| compound | symmetry | method | result |
|---|---|---|---|
| Rh4Pt3 | Imm2 | PET-OMat-S (machine-learned potential) | cell volume (14 atoms) 205.8 Å³ |
| K3VCl5 | P6_3/mcm | r2SCAN+rVV10 | cell volume (Z = 2) 447.8 Å³ |
| Cs2Cr3S4 | Cm | r2SCAN+rVV10 | cell volume (Z = 2) 475.6 Å³ |
| YRhInAl4 | P4/mmm | r2SCAN | cell volume (7 atoms) 131.8 Å³ |
| Pd3RhNi | Cm | PBEsol | cell volume 136.3 Å³; number of formula units Z 2; volume per atom 13.63 Å³ |
| HfSnSi2O8 | I-4m2 | SevenNet-l3i5 (machine-learned potential) | cell volume (Z = 2) 263.9 Å³ |
| GaAl3N4 | Cm | PET-OMAD-S (machine-learned potential) | cell volume 171.2 Å³; number of formula units Z 2; volume per atom 10.70 Å³ |
| LaInS2 | R-3m | r2SCAN+rVV10 | cell volume (hexagonal axes, 12 atoms) 342.2 Å³ |
| ZnZrTa2O8 | P2 | r2SCAN | cell volume (12 atoms) 139.9 Å³ |
| calcium thiosilicate | P2_1/m | optB88-vdW | cell volume (Z = 2) 311.1 Å³; volume per atom 22.22 Å³ |
| TaIrCu | Cmcm | PBEsol | cell volume 179.1 Å³; number of formula units Z 4 |
| Al3Te2Se2 | C2/m | r2SCAN | cell volume (14 atoms) 331.5 Å³; volume per atom 23.68 Å³ |
| SrNi2Sb2 | I4/mmm | r2SCAN+rVV10 | cell volume (Z = 2) 209.5 Å³ |
| Fe4Pt5 | I4/mmm | PBEsol | cell volume (18 atoms) 245.8 Å³ |
| Ba6SrZr(BO3)6 | R-3 | r2SCAN | cell volume (hexagonal axes) 1404 Å³; number of atoms in the cell 96; volume per atom 14.63 Å³ |
| CuHfN2 | P3m1 | r2SCAN+rVV10 | cell volume (Z = 1) 46.45 Å³; volume per atom 11.61 Å³ |
| Fe2Al3 | P-3m1 | OFR2 | cell volume (Z = 1) 71.03 Å³ |
| CsKGaInCl6 | R3 | optB88-vdW | cell volume (hexagonal axes, 30 atoms) 902.0 Å³ |
| PrCoGe2 | Cmcm | r2SCAN | cell volume 301.1 Å³; number of formula units Z 4 |
| AuLi | P213 | vdW-DF-cx | cell volume 120.9 Å³; number of atoms in the cell 8 |
| Lu2PtAl | Amm2 | PBEsol | cell volume (Z = 2) 172.2 Å³; volume per atom 21.52 Å³ |
| ordered InP0.2As0.8 | Cm | PET-OMat-S (machine-learned potential) | cell volume 579.8 Å³; number of atoms in the cell 20 |
| Sc2AuAlGe2 | Pmm2 | vdW-DF | cell volume (Z = 1) 116.3 Å³ |
| Tl2Ga2SeTe3 | Fmm2 | PET-OMat-S (machine-learned potential) | cell volume 1006 Å³; number of formula units Z 4 |